Formula	Space group	Theory	Result
K2YbMgP2	P-4m2	r²SCAN+rVV10	mh (∥ ab) 47 m_0
NaPaOS2	Cmcm	r2SCAN meta-GGA	mh* along c 0.31 m_0; hole mass along the a-axis 1.6 m_0; hole effective mass along the b axis 8.4 m_0
sulfoapatite Ba10(PO4)6S	-	r2SCAN meta-GGA	mh (∥ ab) 15 m_0; mh* along c 28 m_0
CaSc2S4	Pnma	r2SCAN meta-GGA	hole mass along the a-axis 0.39 m_0; mh* along c 1.3 m_0; hole effective mass along the b axis 2.4 m_0
LiAgPdF5	C2/c	r2SCAN meta-GGA	[101] hole mass 0.92 m_0; hole effective mass along the b axis 40 m_0
PbCd2Cl6	P-31m	r²SCAN+rVV10	mh (∥ ab) 1.5 m_0; mh* along c 0.82 m_0
potassium peroxide (K2O2)	Immm	r2SCAN meta-GGA	hole effective mass along the b axis 4.2 m_0; hole mass along the a-axis 4.9 m_0; mh* along c 8.5 m_0
KNpN2	C2/m	r2SCAN meta-GGA	hole effective mass along the b axis 32 m_0; hole eff. mass (13° from [101]) 49 m_0